Computed values

Boltzmann equation in r2SCAN+U run on RaNiO₃ in P6₃/mmc, temperature: 300 finished: Tr(κph)/3 at 300 K from the phonon Boltzmann equation at the r2SCAN+U level = 21.61 W m-1 K-1